Calculated properties

| Crystal | Space group | Theory | Result |
|---|---|---|---|
| ZnCdSi2As4 | I-4, #82 | sX-LDA | unit-cell volume 352.1 Å³; number of formula units Z 2 |
| Nb2Zr3N5 | C2/m, #12 | PET-MAD-S 1.6 (machine-learned potential) | conventional cell volume (Z = 2) 233.6 Å³ |
| Cs4K2Ni2O7 | C2/m | r2SCAN+rVV10 | unit-cell volume 612.9 Å³; number of atoms in the cell 30 |
| HfTiNbGe | P4mm | r2SCAN+SOC | volume of the conventional unit cell (4 atoms) 70.67 Å³ |